Simulation summary

hybrid DFT (HSE06) run on Ca6S5 (C2/m), (010) surface, 11.9 Å film finished: surface ionization potential = 3.46 eV
DFT (r2SCAN) run on Cd3(SeO3)2(SeO4) (P21) finished: ΔE_hull = 0.0 meV atom⁻¹, cohesive energy (E_coh) = 3.53 eV/atom, crystal density = 5.30 g/cm^3
DFT (PBEsol) run on Cs2Zr9C6Bi2Te2 (R-3, no. 148) finished: E_surf for the lowest-energy termination of the most easily formed face = 0.05 J/m², work function ϕ of the energetically favoured termination of the easiest-to-form crystal face = 1.24 eV
DFT (PBEsol) run on NdRh6Ge4 (P-6m2, no. 187), at 12 GPa finished: V/N = 14.6 A^3/atom
DFT (r2SCAN) run on CaSc2Cu3 (P4/mmm, no. 123) finished: spectral width of the hyperbolic regime = 0.00 eV, average interband dielectric loss factor ε″ over the 800–2500 nm band = 25
HSEsol run on Ba7SnAs16S32 (P1, no. 1) finished: heat of formation = -0.73 eV/atom
r2SCAN-L run on TaNbN2 (Pbcm), 2 + 2 superlattice (remark: doubtful: it includes the strain energy of another functional's geometry) finished: heat of formation = -1.24 eV/atom
DFT (r2SCAN) run on V4C2SbS (P-6m2) finished: antiferromagnetic transition temperature = 160 K, mean-field ordering temperature = 262 K, ΘCW = 73 K, energy span of the magnon dispersion = 352 meV, min. magnon speed = 28 km s⁻¹
r2SCAN+rVV10 run on C18H20CuN2O4 (P-1) finished: C44 = 7.0 GPa, C55 = 3.7 GPa, C66 = 9.6 GPa, C14 = 1.2 GPa, C15 = -0.4 GPa, C16 = -7.0 GPa
r2SCAN shifted to the HSE06 gap run on hexagonal rubidium trifluorozincate (P63/mmc, no. 194) finished: E_onset (direct absorption, α = 1/μm) = 7.97 eV, calculated absorption onset relative to the band gap = 1.23 eV, E_onset (direct absorption, α = 10/μm) = 8.35 eV, absorption coefficient at 589 nm from direct transitions = 0.00 per μm, photovoltaic efficiency limit of a 0.5 μm film from direct optical transitions = 0.0 %
hybrid DFT (HSE06) run on MoSe0.5Te1.5 (P63/mmc), random alloy finished: band gap from the valence band maximum to the conduction band edge at K = 1.43 eV
DFT (r2SCAN) run on Ba2Pd(AsO4)2 (C2/m, no. 12) finished: rms vibrational amplitude of Ba in the a direction at 298 K = 0.093 angstrom, root mean square displacement (RMSD) of Ba along the crystallographic b axis at 298 K = 0.106 angstrom, rms displacement of Ba along c at 298 K = 0.100 angstrom, rms vibrational amplitude of Pd in the a direction at 298 K = 0.088 angstrom, root mean square displacement (RMSD) of Pd along the crystallographic b axis at 298 K = 0.073 angstrom, rms displacement of Pd along c at 298 K = 0.097 angstrom
hybrid DFT (HSE06) run on CaLa2GeO (P4/mmm, no. 123) (remark: doubtful: it includes the strain energy of another functional's geometry) finished: heat of formation = -1.47 eV/atom
EAM (force field) run on PtCoCuAl2 (Cm, no. 8) finished: V/N = 14.7 A^3/atom
r2SCAN+rVV10 run on interface between Pd(001) and N-terminated Ta2N(0001) (remark: this method failed its lab check) finished: work of separation W_sep = 2.55 J/m², work of adhesion (limited to the metal's work of cohesion) = 2.55 J/m², contact angle θ = 78 °
r2SCAN+rVV10 run on TlAg3HfTe4 (P-43m, no. 215) finished: ΔE_hull = 118 meV atom⁻¹, cohesive energy (E_coh) = 3.50 eV/atom, crystal density = 6.53 g/cm^3, formation energy per atom including spin-orbit coupling = -0.309 eV/atom
hybrid DFT (HSE06) run on Li2SrSiSe4 (I-42m, no. 121) finished: calculated minimum direct band gap = 2.84 eV, calculated band gap with SOC = 2.83 eV
DFT (r2SCAN) run on SrMgSn(PO4)2 (P-1, no. 2) finished: highest lattice vibrational frequency = 1178 cm-1, highest zone-centre LO frequency = 1176 cm-1, phonon band centre = 445 cm-1, Debye temp. (from avg. phonon frequency) = 854 K, largest phonon band gap = 262 cm-1, zero-point vibrational energy (ZPVE) = 82.8 meV atom⁻¹
DFT (r2SCAN) run on PX-phase lead(II) titanate finished: rms displacement of Pb along c at 298 K = 0.120 angstrom, √⟨u_⊥c²⟩ of Pb at 298 K = 0.095 angstrom, rms displacement of Ti along c at 298 K = 0.061 angstrom, √⟨u_⊥c²⟩ of Ti at 298 K = 0.073 angstrom, rms displacement of O along c at 298 K = 0.093 angstrom, √⟨u_⊥c²⟩ of O at 298 K = 0.093 angstrom
HSE06+SOC run on In0.4375Ga0.5625As0.6875P0.3125–In0.4375Ga0.5625As0.8125P0.1875 heterointerface on a (001) InAs0.0625P0.9375 substrate finished: CBM of In0.4375Ga0.5625As0.8125P0.1875 relative to In0.4375Ga0.5625As0.6875P0.3125 = -0.084 eV, VBM of In0.4375Ga0.5625As0.6875P0.3125 relative to In0.4375Ga0.5625As0.8125P0.1875 = -0.016 eV, calculated energy gap of In0.4375Ga0.5625As0.6875P0.3125 = 0.828 eV, calculated energy gap of In0.4375Ga0.5625As0.8125P0.1875 = 0.728 eV
WC run on BaIrIn2 (Cmcm, no. 63), at 2 GPa finished: electronic density of states near the Fermi level (within about 0.2 eV) = 0.486 states/eV per atom
DFT (r2SCAN) run on MgZrCo4 (F-43m, no. 216) finished: lowest zone-centre optic mode frequency (negative when imaginary) = 134.7 cm-1
DFT (r2SCAN) run on Ca4PtAu (P4/mmm, no. 123) finished: Ca-site Vzz = -0.26 ×10²¹ V/m², ηQ(Ca) = 0.96, size of the Ca NMR quadrupolar coupling CQ = 0.253 MHz, highest zero-field quadrupole resonance frequency of the Ca nuclei = 0.049 MHz
DFT (r2SCAN) run on FeIr2Zn (P4/mmm, no. 123) finished: net magnetization = 1.11 Bohr magnetons per atom
DFT (r2SCAN) run on Ba2Pt3CuSb4 (P-4m2) finished: ε2^inter(0.5 eV) = 45, ε2^inter(0.75 eV) = 31, ε2^inter(1 eV) = 21, ε2^inter(1.25 eV) = 21, ε2^inter(1.5 eV) = 15, ε2^inter(2 eV) = 9.8
DFT (r2SCAN) run on 2H-calcium digermanide finished: bulk modulus B0 = 57 GPa
hybrid DFT (HSE06) run on Be4SO7 (F-43m, no. 216) finished: calculated electronic band gap = 2.67 eV
DFT (r2SCAN) run on Ca2ZnP2 (Cmc21, no. 36), temp. 300 K finished: frequency at which the normalised accumulated lattice thermal conductivity reaches 50% = 55 cm-1, frequency at which the normalised accumulated lattice thermal conductivity reaches 90% = 178 cm-1
DFT (r2SCAN) run on Ca2Ir3PdAs4 (P-4m2) finished: D(EF) = 0.38 per eV per atom
r2SCAN+D3(BJ) run on SrZnNBr (R-3m, no. 166) finished: calculated lowest direct bandgap = 1.830 eV
r2SCAN+rVV10 run on NiB(111) [Cmcm]/Sb2S3(101) [Pnma] finished: shortest distance across the interface = 1.84 angstrom, interfacial dipole energy = 0.26 eV
DFT (PBEsol) run on magnesium metavanadate (C2/m, no. 12) finished: lowest zone-centre optic mode frequency (negative when imaginary) = 93.84 cm-1, average high-frequency dielectric constant = 4.122, n∞ (orientational average) = 2.030